Crystal	Space group	Case	Functional	Remark	Result
SrAu2Bi4	Cmmm	-	r2SCAN+rVV10	-	D(E_F) 0.37 per eV per atom
tetragonal BiCaSe2F	P4/nmm	-	r2SCAN+rVV10	-	E_above_hull 48 meV/atom; E_coh 4.14 eV atom⁻¹; D_calc 6.03 g/cm³; ΔH_f (incl. SOC) -1.878 eV atom⁻¹
trigonal Tm2O2S(01-11) on a monoclinic Bi2O3(010) substrate	-	-	r2SCAN+rVV10	-	W_sep 0.636 J m-2; minimum distance across the interface d_min 2.26 Å; interface dipole 0.625 eV
hexagonal ZnKSeF	P63mc	-	r²SCAN	-	E_above_hull 1 meV/atom; E_coh 3.32 eV atom⁻¹; D_calc 3.78 g/cm³
monoclinic CsAsS2	C2/c	-	HSE	-	theoretical minimum vertical gap between the valence and conduction bands 2.74 eV; theoretical fundamental gap including spin–orbit effects 2.72 eV
CuFeP2O7	P1	-	PBEsol+U	signs depend on the cell's orientation	piezoelectric matrix element d14 (strain-charge form) 5.2 pC/N; piezoelectric matrix element d16 (strain-charge form) -11.4 pC/N; piezoelectric matrix element d21 (strain-charge form) 0.4 pC/N; piezoelectric matrix element d22 (strain-charge form) -0.4 pC/N; piezoelectric matrix element d23 (strain-charge form) -0.2 pC/N; piezoelectric matrix element d25 (strain-charge form) -3.3 pC/N
zinc-blende GeSi	-	point defect Zr(Ge), defect formation energy minimized over growth conditions	r2SCAN with HSE06 band edges	-	formation energy with the Fermi level at midgap 4.00 eV
MgNiGe2O6	C2/c	-	r2SCAN+U	-	K_0 122 GPa
tetragonal Zn2Rh5NbY2	P4/mbm	-	r²SCAN	-	main component V_zz of the EFG tensor at Zn -3.32 ×10²¹ V/m²; EFG asymmetry (Zn) 0.41; abs(C_Q) for Zn 9.78 MHz; max. NQR freq. (Zn) 2.84 MHz
tetragonal AgZrMg2	P4/mmm	-	r²SCAN	metallic, and in good metals electrons carry most of the heat	ratio of bulk modulus to shear modulus 1.96; v_l 4.79 km s⁻¹; S-wave velocity V_S 2.64 km s⁻¹; average elastic wave velocity v_m 2.94 km s⁻¹; θ_D 321 K; minimum lattice contribution to the thermal conductivity 0.75 W/(m K)
monoclinic ZnAg11Ca	C2/m	neutral point defect V(Zn), Zn-rich	r²SCAN	-	ΔE_f without atomic relaxation 1.01 eV; net moment change 0.0 μ_B
monoclinic IrLa4Te3	P2/c	-	r2SCAN+rVV10	-	J_s 0.039 T; spin polarization at E_F -44 %
hexagonal Mo3N4	P63mc	-	r²SCAN	-	D_calc 7.49 g/cm³; decomposition energy (negative if stable) 317 meV/atom; E_coh 5.39 eV atom⁻¹; electronic density of states at the Fermi level N(E_F) 0.46 per eV per atom
Fe2Ga3	P-3m1	-	r²SCAN	-	average imaginary part of the interband relative permittivity (800–2500 nm) 26
Sr2Pt3AgGa4	P-4m2	-	r²SCAN	metallic, and in good metals electrons carry most of the heat	ratio of bulk modulus to shear modulus 4.28; v_l 3.66 km s⁻¹; S-wave velocity V_S 1.55 km s⁻¹; average elastic wave velocity v_m 1.75 km s⁻¹; θ_D 191 K; minimum lattice contribution to the thermal conductivity 0.51 W/(m K)
monoclinic calcium selenite	P21/c	-	r²SCAN	-	main component V_zz of the EFG tensor at Ca -2.24 ×10²¹ V/m²; EFG asymmetry (Ca) 0.38; abs(C_Q) for Ca 2.21 MHz; max. NQR freq. (Ca) 0.465 MHz; main component V_zz of the EFG tensor at Se -36.2 ×10²¹ V/m²; EFG asymmetry (Se) 0.03
tetragonal cadmium indium selenide	I-42m	-	r2SCAN+rVV10	-	volume per atom 28 Å^3/atom
tetragonal RhTa	P4/mmm	(101) surface, 9.1 Å thick film	r2SCAN+SOC	doubtful: the cells may differ in a second way, such as a distortion that only some of them made, so their differences needn't come from the stated change	work function Φ 4.7 eV
monoclinic MgCuNaSe2	P2/c	-	r²SCAN	-	electron DOS mass m_de 0.54 m₀; conduction band effective density of states N_c at 300 K 9.9e+18 per cm³; splitting between the lowest and second-lowest conduction bands 0.07 eV; effective mass of a hole (m*_h) 1.2 m₀; valence band DOS mass 1.8 m₀; N_V (300 K) 5.9e+19 per cm³
cubic KCl(100)/cubic CdSe(100)	-	-	r2SCAN+rVV10 with HSE06 band edges	-	E_v(film) - E_v(substrate) -2.49 eV; E_c(film) - E_c(substrate) 2.71 eV
P-3m1 MgBe2N2(0001) on 4H SiC(10-10)	-	-	r2SCAN+rVV10 with HSE06 band edges	-	E_v(film) - E_v(substrate) -1.51 eV; E_c(film) - E_c(substrate) 0.771 eV
chalcopyrite zinc silicon diarsenide	-	-	DFT-LDA	-	volume per atom 21 Å^3/atom
Cs2H2FCl3	Fmm2	+2.4% uniaxial strain along [100]	DFT-LDA	-	volume per atom 25 Å^3/atom
rhombohedral NbIn2Zn2N5	R-3m	-	r²SCAN	-	formation energy from the elements -0.2 eV atom⁻¹